Computed values

r²SCAN predicts that Ba2CuAu3Al4 (P-4m2) has a worst-axis ρ$_{0λ}$ of 30.3 ×10⁻¹⁶ Ω m².

r2SCAN with HSE06 band edges gives the Mg$_\text{V}$ defect in columbite-type magnesium metavanadate (Pbcn, no. 60) a no. of unpaired e⁻ (charge 0) of 1, a no. of unpaired e⁻ (charge -1) of 0.00, a no. of unpaired e⁻ (charge -2) of 1 and a no. of unpaired e⁻ (charge -3) of 0.00.

r²SCAN predicts that Sr$_2$Ir$_4$ZnSb$_3$ (P$\bar{4}$m2, no. 115) has an ε$_2$ at 3 eV excluding the intraband (Drude) term of 9.4 and an ε$_2$ at 5 eV excluding the intraband (Drude) term of 5.9.

r²SCAN predicts that Mg$_3$IrAl$_3$Si$_2$ (P$\bar{6}$2m, no. 189) has a modulus of rigidity (G) of 39.8 GPa, a modulus of elasticity in tension of 105 GPa, a Poisson's ratio ν of 0.32, a crystal density of 4.36 g/cc, a bulk modulus of 94.4 GPa and a universal anisotropy of 0.20.

r²SCAN predicts that L10 PtCd(100) has an E$_{vac}$ − E$_F$ of 4.21 eV.

HSEsol predicts that TiPoO$_4$ (Cmc2$_1$, no. 36) has a theoretical E$_{gap}$ of 4.15 eV.

r²SCAN gives amorphous Si$_{31}$K$_{4.6}$O$_{64.3}$ (remark: a learned potential made the glass) a static dielectric constant ε$_0$ of 4.552.

r²SCAN predicts that Sr2IrAl3 (P63/mmc) has an orbital-resolved DOS at E$_F$ for Sr 4d (eV⁻¹ per Sr atom) of 0.41, an orbital-resolved DOS at E$_F$ for Ir 5d (eV⁻¹ per Ir atom) of 0.49 and an orbital-resolved DOS at E$_F$ for Al 3p (eV⁻¹ per Al atom) of 0.48.

r2SCAN+rVV10 gives Cs3AsBr6 (#14) a V$_{zz}$(As) of 0.85 ×10²¹ V/m², an electric field gradient asymmetry η at the arsenic nucleus of 0.85, a magnitude of e²qQ/h at the As site of 6.36 MHz and a highest nuclear quadrupole resonance frequency of arsenic of 3.55 MHz.

r²SCAN predicts that W$_2$Mn$_3$Co (R$\bar{3}$m, no. 166) has an elastic tensor component C$_{11}$ of 368 GPa, an elastic tensor component C$_{12}$ of 86.9 GPa, an elastic tensor component C$_{13}$ of 118 GPa, an elastic tensor component C$_{33}$ of 460 GPa, an elastic tensor component C$_{44}$ of 142 GPa and an elastic tensor component C$_{14}$ of 14.1 GPa.

r²SCAN gives Y3Cu2Ga4 (C2/m) a modulus of rigidity (G) of 56.4 GPa, a modulus of elasticity in tension of 138 GPa, a Poisson's ratio ν of 0.23, a crystal density of 6.36 g/cc, a bulk modulus of 81.0 GPa and a universal anisotropy of 0.48.

r2SCAN+rVV10 predicts that L21 Co$_2$FeAl(110)/tetragonal Cu$_2$S(100) has a minimum distance across the interface d$_{min}$ of 2.15 Å and an interfacial dipole of -0.42 eV.

r²SCAN gives CaCuAuP (P4/nmm, no. 129) a density of states at the Fermi level with spin-orbit coupling of 0.36 per eV per atom.

PET-OMat-S (machine-learned potential) gives NaMoTl2F6 (Fm-3m) a minimum optical phonon frequency ω$_{min}$ at the Γ point (imaginary modes negative) of -38.40 cm^-1.

r2SCAN+rVV10 predicts that C$_{15}$H$_{19}$ClO$_3$ (P$\bar{1}$, no. 2) has a modulus of rigidity (G) of 4.1 GPa, a modulus of elasticity in tension of 10.7 GPa, a Poisson's ratio ν of 0.31, a crystal density of 1.32 g/cc, a bulk modulus of 9.2 GPa and a universal anisotropy of 1.4.

r²SCAN predicts that La$_4$ZnC (C2/c, no. 15) has a saturation magnetization of 0.005 T and a degree of spin polarisation at the Fermi energy of -9 %.

r²SCAN predicts that Pd2ZnAl6 (C2/m) has a bare intraband plasma frequency ħω_p of 5.16 eV, a lowest bare plasma energy over all polarisations of 4.77 eV, a position of the lowest plasmon resonance of 16.44 eV, a plasmonic quality factor −ε$_1$/ε$_2$ at 633 nm of 0.91, a solar absorptance of an opaque sample of 25 % and a T$_{vis}$ of a 10 nm film of 18 %.

r2SCAN+rVV10 gives ordered Y$_2$Te$_{2.5}$Se$_{0.5}$ (C2/m, no. 12) a nearest-neighbour bond length d(Y–Te) of 2.94 Å and a nearest-neighbour bond length d(Y–Se) of 3.03 Å.

r²SCAN gives Ti$_4$CuGa$_5$ (P4/m, no. 83) an optical dielectric constant (real part, 633 nm) of 2.7 and an ε$_2$ at 633 nm of 20.

r²SCAN predicts that AgAu$_4$Zn$_8$ (Pmm2, no. 25) has a L* of 87, a CIELAB a* (+ red, − green) of 0.00, a b* value of 3 and a CIELAB chroma C* of 3.

r2SCAN+rVV10 gives PaOBr (R$\bar{3}$m, no. 166) an E_above_hull of 12 meV/atom, an energy of cohesion of 6.39 eV atom⁻¹, a crystal density of 8.14 g/cc and a formation energy per atom including spin-orbit coupling of -2.657 eV atom⁻¹.

r2SCAN+rVV10 gives KOsOCl$_4$ (C2/m, no. 12) a mean atomic volume of 22.0 Å^3/atom.

r2SCAN + SOC gives Sc$_2$CoAg (P4/mmm, no. 123) an orbital magnetic moment of cobalt with spins along c of 0.044 Bohr magnetons and an orbital moment per Co atom (M ∥ a) of 0.047 Bohr magnetons.

PET-MAD-S 1.6 (machine-learned potential) gives ZnGaAsS (R3m, no. 160) a mean atomic volume of 21.4 Å^3/atom.